First-principles data

crystal	space group	system	method	result
TaMnNi6	P4/mmm	-	r2SCAN	hull distance 11 meV/atom; E_coh 5.15 eV per atom; DOS at EF 0.56 per eV per atom; Sommerfeld constant without mass enhancement 10.56 mJ/(mol K²); volumetric mass density 10.52 g/cm3; DFT+SOC formation energy -0.264 eV per atom
AgAuF6	R-3	-	r2SCAN	CV at 50 K 54.4 J/(mol K); CV at 100 K 103.2 J/(mol K); CV at 200 K 152.0 J/(mol K); CV at 298 K 172.8 J/(mol K); CV at 600 K 192.0 J/(mol K); CV at 1000 K 196.8 J/(mol K)
ScRh3Sb2	C2/m	-	r2SCAN	hull distance 122 meV/atom; E_coh 4.89 eV per atom; DOS at EF 0.46 per eV per atom; Sommerfeld constant without mass enhancement 6.54 mJ/(mol K²); volumetric mass density 9.00 g/cm3; DFT+SOC formation energy -0.641 eV per atom
SrCuO2(O2)	P-1	-	r2SCAN	entropy of lattice vibrations at 50 K 10.8 J/(mol K); entropy of lattice vibrations at 100 K 37.8 J/(mol K); entropy of lattice vibrations at 200 K 90.6 J/(mol K); entropy of lattice vibrations at 298 K 133.2 J/(mol K); entropy of lattice vibrations at 600 K 223.2 J/(mol K); entropy of lattice vibrations at 1000 K 295.8 J/(mol K)
AgZn6Ga	R-3	-	r2SCAN	hull distance 55 meV/atom; E_coh 1.79 eV per atom; DOS at EF 0.25 per eV per atom; Sommerfeld constant without mass enhancement 4.72 mJ/(mol K²); volumetric mass density 7.80 g/cm3
SrMg2Zn6	Immm	-	r2SCAN	hull distance 103 meV/atom; E_coh 1.67 eV per atom; DOS at EF 0.38 per eV per atom; Sommerfeld constant without mass enhancement 8.01 mJ/(mol K²); volumetric mass density 4.80 g/cm3
HfZrCuZn	P4mm	-	r2SCAN	hull distance 70 meV/atom; E_coh 4.53 eV per atom; DOS at EF 0.71 per eV per atom; Sommerfeld constant without mass enhancement 6.72 mJ/(mol K²); volumetric mass density 9.41 g/cm3; DFT+SOC formation energy -0.182 eV per atom
CaZrNi10	Pmmm	-	r2SCAN	hull distance 15 meV/atom; E_coh 4.70 eV per atom; DOS at EF 0.75 per eV per atom; Sommerfeld constant without mass enhancement 21.4 mJ/(mol K²); volumetric mass density 7.69 g/cm3
Ta2W2Co	I4/mmm	using the Ta2W2Ru cell parameters	PBEsol+DMFT	electronic specific heat coefficient Cel/T 26.485 mJ/(mol K²)
GeTiSe3	R-3	-	PBEsol+DMFT	electronic specific heat coefficient Cel/T 11.250 mJ/(mol K²)
NiAs-type NbS	P63/mmc	+2% uniaxial strain along [1-100]	PBEsol+DMFT	electronic specific heat coefficient Cel/T 3.654 mJ/(mol K²)
Co2NiAg(1 1 0) surface	P4mm	5.5 Å thin film	PBEsol+DMFT	electronic specific heat coefficient Cel/T 105.84 mJ/(mol K²)